Calculated properties

Sr3V5O12 [Ia-3d]
functional: r²SCAN+U
shear modulus: 58 GPa
Young's modulus: 150 GPa

LiO6SbTe [R3]
functional: r²SCAN
shear modulus: 109 GPa
Young's modulus: 256 GPa